Simulation summary

r2SCAN with spin–orbit coupling run on CsF4IO in Pnma, holes (remark: The holes are so heavy that they may hop rather than move in bands, which the calculation assumes) finished: Seebeck coefficient at 900 K (doping 1e+18 per cm³) = 896 μV/K, Seebeck coefficient at 900 K (doping 1e+19 per cm³) = 697 μV/K, Seebeck coefficient at 900 K (doping 1e+20 per cm³) = 499 μV/K, Seebeck coefficient at 900 K (doping 1e+21 per cm³) = 301 μV/K